DFT results

According to LDA, a sheet of SbSe2 (R-3m) (4 layers) has a cleavage energy of 0.30 J m⁻².
At the HSE06+D3 level, a nanosheet of SrO4Cl2 (Ccce) (1 layer) shows a cleavage energy of 0.18 J m⁻².
According to r²SCAN+rVV10, a sheet of MoSTe (Imm2) (1 layer) has a cleavage energy of 0.34 J m⁻².
According to r²SCAN+D3(BJ), a nanosheet of TaMo2Se6 (Cm) (1 layer) has a cleavage energy of 0.49 J m⁻².
At the HSE06+D3 level, a nanosheet of ordered Hf0.6Zr0.4S1.6Te0.4 (Cm) (2 layers) shows a cleavage energy of 0.24 J m⁻².
At the HSE06+D3 level, a sheet of Mg2BrI3 (Pm) (1 layer) shows a cleavage energy of 0.13 J m⁻².
According to rVV10, a nanosheet of Hf3S4Se2 (P31m) (1 layer) has a cleavage energy of 0.37 J m⁻².
According to r²SCAN+rVV10, a sheet of SnGeS2Se2 (P21/m) (1 layer) has a cleavage energy of 0.28 J m⁻².
According to HSE06+D3, a nanosheet of CaSb2F12 (P-1) (1 layer) has a cleavage energy of 0.15 J m⁻².
At the HSE06+D3 level, a sheet of SnSe5 (C2/m) (1 layer) shows a cleavage energy of 0.23 J m⁻².